Calculated properties

MS-PBEl gives V₂PdGa (P4/mmm) a conventional cell volume (4 atoms) of 55.39 Å³ and a volume per atom of 13.85 Å³. HSE06 gives HfTiN (P4/nmm) a conventional cell volume (Z = 2) of 81.50 Å³. r2SCAN gives Ge₃Si (C2/m) a conventional cell volume of 353.1 Å³ and a number of formula units Z of 4. optPBE-vdW predicts that TiHf₂Ge₆ (C222) has a conventional cell volume of 316.5 Å³, a number of formula units Z of 2 and a volume per atom of 17.59 Å³. AM05 gives Pb₂SnSTe₂ (Imm2) a conventional cell volume (12 atoms) of 362.1 Å³. r2SCAN predicts that Hf₃BN₅ (R3̄c) has a conventional cell volume (hexagonal axes, 54 atoms) of 669.6 Å³. r2SCAN gives TiSiC₂ (P3m1) a conventional cell volume (Z = 3) of 124.9 Å³. HSEsol gives PbTa₂O₆ (C2/m) a conventional cell volume of 262.1 Å³ and a number of atoms in the cell of 18. MACE-MPA-0 (machine-learned potential) gives PbMnWO6 (P312) a conventional cell volume (9 atoms) of 126.2 Å³. rev-vdW-DF2 predicts that Li₄CuPBrCl (Imm2) has a conventional cell volume (Z = 2) of 336.2 Å³. r2SCAN predicts that SrYPt₂Zn₂ (P3̄m1) has a conventional cell volume (6 atoms) of 130.6 Å³. r2SCAN gives cubic ZnIn₂S₄ (Fd3̄m) a conventional cell volume of 1204 Å³ and a number of atoms in the cell of 56.